Simulation summary

crystal; space group; functional; remark; result
Ge2AsTe3; Immm; r²SCAN+rVV10; -; "ΔE_hull 109 meV per atom; atomization energy per atom 3.06 eV per atom; DOS at EF 0.46 per eV per atom; bare linear specific-heat coefficient γb 6.54 mJ/(mol K²); mass per unit volume 6.52 g cm⁻³; formation enthalpy with spin-orbit coupling 0.065 eV per atom"
Co2 Ge2 Pd1 Pt1; No. 156; PBEsol+DMFT; -; Sommerfeld coefficient γ 13.932 mJ/(mol K²)
Cu1 Ni2 Sn1; No. 38; PBEsol+DMFT; -; Sommerfeld coefficient γ 7.428 mJ/(mol K²)
CaScIn; Pnma; DFT (r2SCAN); -; "ΔE_hull 49 meV per atom; atomization energy per atom 3.26 eV per atom; DOS at EF 0.02 per eV per atom; bare linear specific-heat coefficient γb 0.18 mJ/(mol K²); mass per unit volume 3.94 g cm⁻³"
Ga1 Pd3; No. 63; DFT (r2SCAN); -; "ΔE_hull 20 meV per atom; atomization energy per atom 4.27 eV per atom; DOS at EF 0.41 per eV per atom; bare linear specific-heat coefficient γb 3.88 mJ/(mol K²); mass per unit volume 10.95 g cm⁻³"
Ga1 Ir1 Rh1 Zn1; No. 216; PBEsol+DMFT; -; Sommerfeld coefficient γ 2.456 mJ/(mol K²)
Ca1 La1 Mg1 Zn1; No. 216; DFT (r2SCAN); -; "ΔE_hull 45 meV per atom; atomization energy per atom 2.47 eV per atom; DOS at EF 0.88 per eV per atom; bare linear specific-heat coefficient γb 8.32 mJ/(mol K²); mass per unit volume 3.96 g cm⁻³"
Cu3Sn with Ag on 15 of 30 Cu sites; -; DFT (r2SCAN); it fails the test of stability; "volume change on formation from the elements -6.44 %; heat of formation 0.0316 eV/atom; energy relative to the lowest-energy decomposition products 0.0576 eV/atom"
ZrW2VC4; C2/m; PBEsol+DMFT; -; Sommerfeld coefficient γ 8.624 mJ/(mol K²)
melt-quenched amorphous Fe-B-Co (32 at.% B and 24 at.% Co, balance Fe); -; DFT (r2SCAN); a learned potential made the glass; "S_vib at room temperature 2.65 k_B per atom; zero-point energy per atom 57.2 meV per atom"
Au6 Ca2 Ga1; No. 164; DFT (r2SCAN); -; "ΔE_hull 23 meV per atom; atomization energy per atom 3.65 eV per atom; DOS at EF 0.40 per eV per atom; bare linear specific-heat coefficient γb 8.55 mJ/(mol K²); mass per unit volume 12.09 g cm⁻³; formation enthalpy with spin-orbit coupling -0.594 eV per atom"
Ti3Fe2Al3; P-62m; DFT (r2SCAN); -; "ΔE_hull 94 meV per atom; atomization energy per atom 4.56 eV per atom; DOS at EF 0.61 per eV per atom; bare linear specific-heat coefficient γb 11.52 mJ/(mol K²); mass per unit volume 4.65 g cm⁻³"
Cu5 Ni1 Sc6; No. 65; DFT (r2SCAN); -; "ΔE_hull 0.0 meV per atom; atomization energy per atom 4.33 eV per atom; DOS at EF 0.62 per eV per atom; bare linear specific-heat coefficient γb 17.5 mJ/(mol K²); mass per unit volume 5.35 g cm⁻³"
Hf6 Sb2 V1; No. 189; PBEsol+DMFT; -; Sommerfeld coefficient γ 19.143 mJ/(mol K²)
Al1 Pt1 Sc1; No. 62; r²SCAN, quasi-harmonic to first order, at constant pressure, with the electrons' part, if any; -; heat capacity at constant pressure at room temperature (r2SCAN) 71.1 J/(mol K)
Nb3 Ru1; No. 123; PBEsol+DMFT; -; Sommerfeld coefficient γ 5.672 mJ/(mol K²)